Calculated properties

Formula; Space group; Method; Remark; net magnetic moment per f.u. [μ_B]
Ni₃Pt₂Fe₂; No. 139; BLYP+SOC; another spin order may be lower; 7.64
Ir₂BaGeSi; No. 107; r²SCAN; -; 0.00
Mg2Pt; P4/nmm; r²SCAN; -; 0.00
Ru₃TaSc₃; No. 160; r²SCAN; -; 0.00
InCu₂U₂; No. 127; HSE; not the ground state; 6.62
AlTa₆C₆O₂; No. 115; r²SCAN; -; 0.00
Na₇GdBe₈GaO₃₂As₇; No. 5; r²SCAN; the magnetic order is undecided; 7.00
Li₄Ni₃SnP₄O₁₆; No. 6; r2SCAN+U+rVV10; the magnetic order is undecided; 2.00
Bi₂TaO₈As; No. 82; r²SCAN; -; 0.00
YIrB₂O₆; No. 148; HSE; -; 0.00
AgBaF₄; No. 140; r²SCAN; -; 0.00
CoFe₂V₂; No. 63; r²SCAN; -; 4.41